Simulation summary

Calculations on Tm2Cu2Hg (P4/mbm, #127) with r2SCAN yield a conventional cell volume of 195.9 Å³, a number of atoms in the cell of 10 and a volume per atom of 19.59 Å³.
Calculations on Nb2MoWSe8 (Pm, #6) with rev-vdW-DF2 yield a cell volume (12 atoms) of 252.5 Å³.
With MACE-MPA-0 (machine-learned potential), we obtain for In3B2SbAs4 (Imm2) a unit cell volume of 472.4 Å³, a number of formula units Z of 2 and a volume per atom of 23.62 Å³.
With PBEsol, we obtain for RuCuO3 (R-3, #148) a cell volume (hexagonal axes, Z = 6) of 302.8 Å³.
With r2SCAN, we obtain for CrB-type YGe (Cmcm) a volume of the conventional unit cell (8 atoms) of 181.9 Å³.
With HSE06, we obtain for Ta3VCo2 (Fmm2) a cell volume V (24 atoms) of 349.1 Å³.
Calculations on MgAlLuO4 (I4mm) with SevenNet-0 (machine-learned potential) yield a unit cell volume of 155.4 Å³ and a number of atoms in the cell of 14.
With LDA, we obtain for body-centered cubic V a unit cell volume (2 atoms) of 25.11 Å³.
Calculations on Pb2ZnS2Se (Cmc21, #36) with PET-OMAD-S (machine-learned potential) yield a unit cell volume (Z = 4) of 667.4 Å³.
With PBEsol+D3(BJ), we obtain for AuS (C2/m) (remark: doubtful: it relaxed to a cell whose proportions differ from the given one's by over 8%) a cell volume V (Z = 4) of 151.5 Å³.
With PBEsol, we obtain for TaRuAlCo (Pmmm, #47) a unit-cell volume (Z = 1) of 54.46 Å³.
Calculations on Tl2TeI6 (P21/c, #14) with vdW-DF-cx yield a cell volume of 703.4 Å³, a number of atoms in the cell of 18 and a volume per atom of 39.08 Å³.
Calculations on YIn2AlN4 (P4/mmm, #123) with SevenNet-l3i5 (machine-learned potential) yield a cell volume of 101.8 Å³ and a number of formula units Z of 1.
With HSE06, we obtain for AgGaSeS (I212121, #24) a cell volume (16 atoms) of 373.9 Å³ and a volume per atom of 23.37 Å³.
With PET-OMAD-S (machine-learned potential), we obtain for NaScSTe (R3m, #160) a volume of the unit cell (hexagonal axes, 12 atoms) of 282.0 Å³ and a volume per atom of 23.50 Å³.
Calculations on CuZnGaSe3 (C222, #21) with r2SCAN yield a unit cell volume (24 atoms) of 530.4 Å³ and a volume per atom of 22.10 Å³.
With r2SCAN, we obtain for Hg2Pb3S3Se2 (Imm2, #44) a unit cell volume of 510.3 Å³, a number of atoms in the cell of 20 and a volume per atom of 25.51 Å³.
With PET-MAD-S 1.6 (machine-learned potential), we obtain for Ga2Te3 (I41md, #109) a unit-cell volume of 706.2 Å³ and a number of formula units Z of 4.
With PBEsol, we obtain for Sb2O5 (C2/c) a unit cell volume of 325.9 Å³, a number of atoms in the cell of 28 and a volume per atom of 11.64 Å³.
Calculations on Sr3ZnSb2O9 (P-3m1, #164) with r2SCAN yield a conventional cell volume of 192.3 Å³ and a number of formula units Z of 1.
Calculations on Cd2NiTeO6 (P21/c) with r2SCAN+rVV10 yield a conventional cell volume of 225.2 Å³ and a number of formula units Z of 2.
With PET-MAD-S 1.6 (machine-learned potential), we obtain for AlB4Sb3As2 (R3m, #160) a volume of the conventional unit cell (hexagonal axes) of 540.0 Å³ and a number of atoms in the cell of 30.
With r2SCAN, we obtain for La4GaTe3 (P2/c, #13) a cell volume of 543.4 Å³, a number of atoms in the cell of 16 and a volume per atom of 33.96 Å³.
Calculations on ZnSb2Se (R3m, #160) with LDA yield a volume of the unit cell (hexagonal axes, Z = 3) of 325.2 Å³.
With PET-OMAD-S (machine-learned potential), we obtain for TaVO5 (P21/m) a conventional cell volume of 179.2 Å³ and a number of formula units Z of 2.
With HSE12s, we obtain for TiZrCGe (P-6m2, #187) a unit cell volume of 117.4 Å³ and a number of atoms in the cell of 8.
Calculations on PrTmCo2O6 (R3, #146) with r2SCAN yield a cell volume (hexagonal axes) of 313.8 Å³ and a number of atoms in the cell of 30.
Calculations on CdSn5Te6 (C2/m, #12) with PBEsol yield a unit cell volume (24 atoms) of 729.5 Å³.
With SevenNet-l3i5 (machine-learned potential), we obtain for Sn3Si7 (I-4m2, #119) a unit cell volume of 490.3 Å³ and a number of formula units Z of 2.
With r2SCAN+rVV10, we obtain for RaMnS2 (Cmcm) a volume of the unit cell of 419.8 Å³ and a number of atoms in the cell of 16.
With PBEsol, we obtain for PtV (P4/mmm, #123) a unit cell volume of 27.68 Å³ and a number of formula units Z of 1.
Calculations on zinc-blende ZnS (F-43m, #216) with PBEsol yield a volume of the conventional unit cell (8 atoms) of 153.2 Å³.